Ti4PN2S in P-6m2 by GGA-PBEsol -> mean atomic volume 11.8 A^3/atom
Tl2Se5 in C2/m, no. 12 by PET-OMat-S (machine-learned potential) (remark: without LO-TO splitting) -> highest optical phonon frequency at Γ 242 cm^-1
RuMnHf2 in P4/mmm, no. 123 by r²SCAN -> interband contribution to ε_2 at 0.5 eV 69, interband contribution to ε_2 at 0.75 eV 46, interband contribution to ε_2 at 1 eV 48, interband contribution to ε_2 at 1.25 eV 39, interband contribution to ε_2 at 1.5 eV 32, interband contribution to ε_2 at 2 eV 19
Cr4MnCdSe8 in F-43m, no. 216 by r²SCAN -> average Bader charge of Cd 0.81 e, average Bader charge of Mn 1.15 e, average Bader charge of Cr 1.28 e, average Bader charge of Se -0.89 e
Zn15Au2Sc2 in R-3m, no. 166 by r²SCAN -> CIELAB lightness L* 79, a* value 1, b* coordinate in CIELAB colour space -3, chroma in the CIE L*a*b* colour space 3
ordered BeTe0.5S0.5 in I-42d, no. 122, vanadium on the Be site by r2SCAN with HSE06 band edges (remark: further charges may be stable) -> E(+1/0) - E_VBM 1.14 eV, E_CBM - E(+1/0) 1.85 eV, E(0/-1) - E_VBM 2.92 eV, E_CBM - E(0/-1) 0.07 eV
WV3Nb2 in R-3m, no. 166 by r²SCAN -> avg. Bader vol. (Nb) 16.4 Å3, avg. Bader vol. (V) 13.0 Å3, avg. Bader vol. (W) 22.3 Å3
monoclinic gallium oxide, Zn on the Ga site, Wyckoff site 4i, x = 0.09, y = 0, z = 0.29 by HSE (remark: further charges may be stable) -> emission bandwidth at 300 K for electron capture by a center of charge 0 0.69 eV
Ta3Zr3C in Fd-3m, no. 227 by GGA-PBEsol -> compression modulus 162 GPa
Rb3CrH6 in Fm-3m by GGA-PBEsol -> heat of formation -0.17 eV/atom
(10-14)-oriented ordered Sr0.5Ca0.5Se surface in R-3m, no. 166, top layer SrCaSe2, then SrCaSe2, from the bulk band edges by r2SCAN+rVV10 -> surface electron affinity (EA) 2.34 eV
NdCoAl4 in Pmma by r²SCAN -> ρ (I ∥ a) at 300 K 66 micro-ohm cm, electrical resistivity along the b axis at 300 K 71 micro-ohm cm, resistivity parallel to c at 300 K 59 micro-ohm cm